Sc<sub>2</sub>HfZn<sub>2</sub> (Cmcm) by r2SCAN meta-GGA -> density of states at the Fermi level with spin-orbit coupling 0.90 per eV per atom, cohesive energy including spin-orbit coupling 3.64 eV per atom
TlLuSe<sub>2</sub> (R-3m), calculated at 600 K by r2SCAN+rVV10 -> lattice thermal conductivity 0.72 W/(m K), isotope-pure lattice thermal conductivity (LTC) 0.73 W/(m K), phonon thermal conductivity for a grain size of 100 nm 0.62 W/(m K), lattice contribution to the thermal diffusivity 0.48 mm²/s, C<sub>V</sub> per unit volume 1.50 MJ/(m³ K), anharmonic phonon linewidth as a percentage of phonon frequency (weighted by heat capacity) 7.0
β-GaN by Meep, on r2SCAN with the gap of HSE06 -> wire-grid ER (365 nm) 1.7 dB, WGP transmittance T at λ = 365 nm 93 %
Ta2Fe3Ge (R-3m) by r2SCAN meta-GGA -> shear modulus of elasticity 118 GPa, E-modulus 296 GPa
LiPu4F10 (P-1) by r2SCAN meta-GGA -> size of the spin moment per plutonium atom with spin-orbit interaction included 4.72 μB, total spin magnetization with SOC 22.45 μB per formula unit
niningerite (MgS) by BEEF-vdW -> elastic constant C<sub>33</sub> 137 GPa, elastic constant C<sub>44</sub> 57.1 GPa, elastic constant C<sub>66</sub> 57.1 GPa
paratellurite (TeO<sub>2</sub>) by B3LYP -> calculated band gap 4.4 eV [expt.: optical gap 3.5 eV]
TaAs<sub>2</sub> (C2/m) by DFT (PBEsol) -> formation energy per atom -0.5 eV per atom
ZrNb<sub>2</sub>Pd<sub>9</sub> (I4/mmm) by r2SCAN meta-GGA -> real relative permittivity (n² − k²) at 633 nm 15, Im(ε) at 633 nm 28
Sr<sub>3</sub>GaN<sub>3</sub> (P6<sub>3</sub>/m) by HSE06 + SOC -> intrinsic σ/τ along the a axis at 900 K 0.0020 ×10¹⁸ per Ω m s, intrinsic c-axis conductivity per unit relaxation time (σ<sub>c</sub>/τ) at T = 900 K 0.0016 ×10¹⁸ per Ω m s
C15H18Cl2O (C2) by r2SCAN+rVV10 -> chlorine 3p occupation number per atom 5.1, occupied Cl 3p band centre relative to the VBM -3.34 eV
V<sub>6</sub>PtAu (Pm-3) by r2SCAN meta-GGA -> d ln M/d ln V 4.31, K 182 GPa
La<sub>2</sub>Au<sub>3</sub>Sn<sub>6</sub> (I4mm) by r2SCAN meta-GGA -> atomic volume 26 Å³ per atom
AlSiTe (C2/m) by r2SCAN+rVV10 -> atomic volume 27 Å³ per atom
CaAlSiO<sub>4</sub>F (C2/c), hydrogen in an interstitial position (H<sub>i</sub>) by HSE06 hybrid DFT -> transition level ε(+/-) measured from the VBM 4.71 eV, transition level ε(+/-) measured down from the CBM 2.55 eV
Ba<sub>6</sub>Rh<sub>2</sub>Te (P-31m) by r2SCAN meta-GGA -> total spin magnetization with SOC 1.52 μB per formula unit
Sr<sub>2</sub>SnS<sub>3</sub>F<sub>2</sub> (Pnma), using the r²SCAN-relaxed structure by CAM-B3LYP -> calculated minimum vertical gap between the valence and conduction bands 6.03 eV
Sc<sub>3</sub>InAlN<sub>5</sub> (R3m), +0.75% biaxial strain parallel to (10-10) by r2SCAN meta-GGA -> atomic volume 11 Å³ per atom
CaY<sub>2</sub>O<sub>4</sub> (Cmcm), calculated at 300 K by r2SCAN meta-GGA -> κ<sub>L</sub> ∥ a (within one 100 nm grain) 6.2 W/(m K), intragrain lattice thermal conductivity along b for a grain size of 100 nm 3.4 W/(m K), c-axis κ<sub>ph</sub> within one 100 nm crystallite 3.0 W/(m K)
IrAs<sub>0.75</sub>P<sub>2.25</sub> (Im-3), random substitutional alloy by HSE06 hybrid DFT -> P-valley conduction band energy relative to the VBM 0.98 eV, H-valley conduction band energy relative to the VBM 1.09 eV
Cs<sub>2</sub>RaI<sub>4</sub> (C2/m) by r2SCAN+rVV10 -> effective mass of electrons along the crystallographic b axis 0.43 m₀, effective electron mass at 12° to the a* axis 0.47 m₀, electron effective mass at 12° from the c axis 1.8 m₀
Ca3Ni7B2 (R-3m) by r2SCAN meta-GGA -> real relative permittivity (n² − k²) at 633 nm -5.9, Im(ε) at 633 nm 15
SrCdTc2O8 (#82) by r2SCAN shifted to the HSE06 gap -> ordinary index n<sub>o</sub> at 589 nm (E ⊥ c) 2.73, refractive index for 589 nm light polarised parallel to the c-axis 2.31
type-II clathrate CsNa<sub>2</sub>Si<sub>17</sub>(100) slab, top layer 2 Na, then 2 Si by r2SCAN meta-GGA -> work function 3.1 eV